1. Cr-Ni compound CrNi3 in Pm-3m, in the CrIr3 lattice: GGA-PBEsol average DOS within approximately ±0.2 eV of the Fermi level 1.664 states/eV per atom, Fermi-surface average of v_F 1.679 10⁵ m/s, spin polarization P close to the Fermi level 83.84 %, maximum spin magnetic moment on a single atom 2.782 Bohr magnetons